Computed values

Q: What does DFT (LDA) give for FePt2Ni9 (Cmmm) (remark: another spin order may be lower)?
A: The net magnetic moment is 9.02 μB per formula unit.

Q: What does hybrid DFT (HSE06) give for SrAlSiH (P3m1)?
A: The magnetic moment is 0.00 μB per formula unit.

Q: What does r2SCAN+rVV10 give for UB4 (P4/mbm) (remark: in its own antiferromagnetic order)?
A: The net moment per formula unit is 0.00 μB.

Q: What does DFT (r2SCAN) give for Rb3YV2O8 (P-3m1)?
A: The net moment per formula unit is 0.00 μB.

Q: What does DFT (r2SCAN) give for Rb2Pb2Ge2O9 (Cmcm)?
A: The net magnetic moment is 0.00 μB/formula unit.

Q: What does DFT (PBE) give for FeB5Si4 (R3m)?
A: The total magnetic moment is 0.00 μB per formula unit.

Q: What does HSEsol give for LuHSe (P63/mmc)?
A: The total magnetic moment is 0.00 μB per formula unit.

Task: estimate the DFT (r2SCAN) result for BaGa4 (I4/mmm).
Answer: magnetic moment per formula unit 0.00 μB

Q: What does N12 give for VIrSe4 (C2/m) (remark: another spin order may be lower)?
A: The net magnetic moment is 0.82 μB per formula unit.

Q: What does vdW-DF3-opt2 give for TaSeS (P3m1)?
A: The total magnetic moment is 0.00 μB per formula unit.

Task: estimate the hybrid DFT (HSE06) result for BiAlO3 (Cmcm).
Answer: total magnetic moment 0.00 μB per formula unit

Task: estimate the AM05 result for CoCu (P4/nmm) (remark: another spin order may be lower).
Answer: total magnetic moment 1.51 μB per formula unit